First-principles data

Within MS2, L10 platinum manganese is found to have a unit-cell volume (2 atoms) of 28.54 Å³.

hcp Sc (P63/mmc) was studied in revPBE, where its unit-cell volume equals 50.83 Å³ and its number of atoms in the cell equals 2.

La2AcS4 (Cmcm, No. 63) was studied in GGA-PBEsol, where its unit-cell volume (28 atoms) equals 753.5 Å³.

Sn2Si2CGe3 (Amm2, No. 38) was studied in r²SCAN, where its unit-cell volume (Z = 2) equals 349.7 Å³.

Mg4La2PtCd (Amm2, No. 38) was studied in r²SCAN, where its unit-cell volume (Z = 2) equals 401.0 Å³ and its volume per atom equals 25.06 Å³.

NbPtCu (P-6m2, No. 187) was studied in GGA-PBEsol, where its unit-cell volume (3 atoms) equals 43.72 Å³.

Within optB86b-vdW, Pb4GeTe5 (R-3m, No. 166) is found to have a unit-cell volume (hexagonal axes, Z = 3) of 984.3 Å³ and a volume per atom of 32.81 Å³.

Within PET-OMat-S (machine-learned potential), Ga2AlP2As (I-4m2, No. 119) is found to have a unit-cell volume (12 atoms) of 261.4 Å³.

Within GGA-PBEsol, La2CoNi5Cu4 (Cmmm, No. 65) is found to have a unit-cell volume of 339.5 Å³, a number of atoms in the cell of 24 and a volume per atom of 14.15 Å³.

Within GGA-PBEsol, Rh (Fm-3m) is found to have a unit-cell volume (4 atoms) of 54.13 Å³.

Ca2N2Se (C2/c, No. 15) was studied in HSE (remark: doubtful: it relaxed to a cell whose proportions differ from the given one's by over 8%), where its unit-cell volume equals 391.1 Å³ and its number of atoms in the cell equals 20.

Within r²SCAN, Ca2CuSe3 (Cmc21, No. 36) is found to have a unit-cell volume of 2292 Å³ and a number of atoms in the cell of 96.

Within MACE-MPA-0 (machine-learned potential), BaSr2Zn3O6 (C2, No. 5) is found to have a unit-cell volume (Z = 2) of 394.5 Å³.

Within r2SCAN+U, V2O2F3 (P-1) is found to have a unit-cell volume (Z = 2) of 151.1 Å³ and a volume per atom of 10.79 Å³.

Within r²SCAN, KBiFeSbO6 (R3, No. 146) is found to have a unit-cell volume (hexagonal axes) of 378.9 Å³ and a number of formula units Z of 3.

Hf5Ge3 (P63/mcm, No. 193) was studied in GGA-PBEsol, where its unit-cell volume (Z = 2) equals 296.4 Å³ and its volume per atom equals 18.53 Å³.

Within GGA-PBEsol, CrReS6 (P4/m, No. 83) is found to have a unit-cell volume (Z = 1) of 151.3 Å³.

Within r²SCAN, SrCuSi (P63/mmc) is found to have a unit-cell volume of 135.8 Å³, a number of formula units Z of 2 and a volume per atom of 22.64 Å³.

Within PBE+D3(BJ), In2AsP (P-4m2) is found to have a unit-cell volume of 108.3 Å³ and a number of atoms in the cell of 4.

TaNb2N3 (Immm, No. 71) was studied in MACE-MPA-0 (machine-learned potential), where its unit-cell volume equals 134.3 Å³, its number of formula units Z equals 2 and its volume per atom equals 11.19 Å³.

Within WC, Nb3Mo2CN4 (Amm2, No. 38) is found to have a unit-cell volume (20 atoms) of 210.3 Å³.

Ag2LaLuS4 (P-1) was studied in r²SCAN, where its unit-cell volume equals 377.8 Å³ and its number of formula units Z equals 2.

Within HSE, Nb6PtAl (Pm-3, No. 200) is found to have a unit-cell volume (8 atoms) of 137.1 Å³.

Mg3CdAt8 (I-42m, No. 121) was studied in HSE06+D3, where its unit-cell volume equals 1077 Å³ and its number of formula units Z equals 2.

LaScAs2O8 (I-4m2, No. 119) was studied in MACE-MPA-0 (machine-learned potential), where its unit-cell volume (24 atoms) equals 332.2 Å³.

Within GGA-PBEsol, V2SiMoC4 (P3m1, No. 156) is found to have a unit-cell volume (8 atoms) of 90.54 Å³.

Hf5N5O2 (C2/m, No. 12) was studied in GGA-PBEsol, where its unit-cell volume (Z = 2) equals 272.2 Å³.

AsNO (Cc, No. 9) was studied in DFT-LDA, where its unit-cell volume (Z = 4) equals 171.5 Å³ and its volume per atom equals 14.29 Å³.

Within GGA-PBEsol, Au8Zn2Tl (C2/m, No. 12) is found to have a unit-cell volume (Z = 2) of 386.0 Å³.

CaAg2Se4 (I41/a, No. 88) was studied in r²SCAN, where its unit-cell volume (Z = 4) equals 690.6 Å³.

sodium germanate (Cmc21, No. 36) was studied in r2SCAN+rVV10, where its unit-cell volume equals 325.4 Å³ and its number of atoms in the cell equals 24.

Within optB88-vdW, delafossite YCuO2 (R-3m, No. 166) is found to have a unit-cell volume (hexagonal axes) of 185.8 Å³, a number of atoms in the cell of 12 and a volume per atom of 15.49 Å³.